Calculations on GeTe$_2$ (germanium ditelluride) (space group I-42d) with r²SCAN+rVV10 yield an energy above hull of 25 meV/atom, a cohesive energy of 3.04 eV/atom, a density of 5.36 g/cm³ and a formation energy with spin-orbit coupling of -0.021 eV/atom.